1. SiO$_2$-Al$_2$O$_3$-B$_2$O$_3$ glass (molar ratio 75.8:15.5:8.7): r2SCAN (remark: a learned potential made the glass) static dielectric constant 4.418
2. Ta$_2$O$_5$-TiO$_2$-SiO$_2$ glass (molar ratio 39.9:46.2:14): r2SCAN (remark: a learned potential made the glass) static dielectric constant 17.108
3. amorphous Al84Y16 oxide: r2SCAN (remark: a learned potential made the glass) static dielectric constant 9.913
4. In$_2$O$_3$-GeO$_2$-ZrO$_2$ glass (molar ratio 53.8:36.9:9.2): r2SCAN (remark: a learned potential made the glass) static dielectric constant 15.677
5. Se$_{40}$Te$_{35}$Ge$_{15}$P$_{10}$ glass: r2SCAN+rVV10 (remark: a learned potential made the glass) static dielectric constant 17.6
6. SnO$_2$-ZnO-GeO$_2$-In$_2$O$_3$ glass (molar ratio 76.9:11.3:9.2:2.6): r2SCAN (remark: a learned potential made the glass) static dielectric constant 13.772
7. amorphous In56Al24Si20 oxide: r2SCAN (remark: a learned potential made the glass) static dielectric constant 11.639
8. B$_{0.6}$N$_{0.33}$H$_{0.07}$ glass (2.142 g/cc): r2SCAN (remark: a learned potential made the glass) static dielectric constant 6.948
9. La$_2$O$_3$-Al$_2$O$_3$-HfO$_2$ glass (molar ratio 30:23.8:46.2): r2SCAN (remark: a learned potential made the glass) static dielectric constant 17.571
10. amorphous Si60B22Al18 oxide: r2SCAN (remark: a learned potential made the glass) static dielectric constant 4.03
11. Hf$_{0.57}$Zr$_{0.43}$O$_2$ glass: r2SCAN (remark: a learned potential made the glass) static dielectric constant 22.416